Simulation summary

cubic Ti₆Co₇Al₁₆ (Fm3̄m) by r2SCAN -> E_hull 23 meV per atom, cohesive energy 4.58 eV per atom, D(EF) 0.62 per eV per atom, band-structure Sommerfeld coefficient γ_band 42.0 mJ/(mol K²), calculated density 4.71 g/cm^3
tetragonal LaNi₂Ga₂ (I4/mmm) by r2SCAN -> E_hull 27 meV per atom, cohesive energy 4.33 eV per atom, D(EF) 0.88 per eV per atom, band-structure Sommerfeld coefficient γ_band 10.30 mJ/(mol K²), calculated density 7.45 g/cm^3